Simulation summary

When Li3MoF6 (P21/c) is calculated with r²SCAN+U, the volumetric mass density is 3.66 g/cm^3 and the energy relative to competing phases is 19 meV atom⁻¹. When Hf<sub>2</sub>Se (P6<sub>3</sub>/mmc, No. 194) is calculated with r2SCAN, the volumetric mass density is 11.56 g/cm^3, the energy relative to competing phases is -43 meV atom⁻¹, the atomization energy per atom is 6.02 eV atom⁻¹ and the density of states at the Fermi energy is 0.35 per eV per atom.